DFT results

When Y on Ru's site in NaYRuH6 (space group F-43m) (in the growth that favours it most) is calculated with r²SCAN with HSE06 band edges (remark: further charges may be stable), the defect formation energy with E_F halfway between the VBM and CBM is 4.90 eV. When N at the O position in Mg₆TiO₈ (space group Fm3̄m) (24e site, x = 0.23, y = 0, z = 0, in the growth limit that most favours the defect) is calculated with r²SCAN with HSE06 band edges, the defect formation energy with E_F halfway between the VBM and CBM is 2.44 eV. When a Se vacancy in Hg₂CdTe₂Se (space group Cmc2₁) (growth conditions giving the lowest defect formation energy) is calculated with r²SCAN+rVV10 with HSE06 band edges (remark: further charges may be stable), the defect formation energy with E_F halfway between the VBM and CBM is 1.11 eV. When interstitial O in Li4WO5 (space group P-1) (in the growth that favours it most) is calculated with r²SCAN with HSE06 band edges (remark: further charges may be stable), the defect formation energy with E_F halfway between the VBM and CBM is 3.17 eV. We ran r²SCAN with HSE06 band edges on H in an interstitial position in CuInSiS₄ (space group I4̄) (growth conditions giving the lowest defect formation energy) and found that its defect formation energy with E_F halfway between the VBM and CBM is 1.49 eV. When V on Cu's site in Cu3VTe3S (space group R3m) (in the growth that favours it most) is calculated with r²SCAN with HSE06 band edges, the defect formation energy with E_F halfway between the VBM and CBM is 1.78 eV. When interstitial H in InAl3P4 (space group P-43m) (in the growth that favours it most) is calculated with r²SCAN with HSE06 band edges, the defect formation energy with E_F halfway between the VBM and CBM is 1.97 eV. When Mn on Mo's site in DyMoO4Cl (space group C2/m) (in the growth that favours it most) is calculated with r²SCAN with HSE06 band edges (remark: further charges may be stable), the defect formation energy with E_F halfway between the VBM and CBM is 2.85 eV.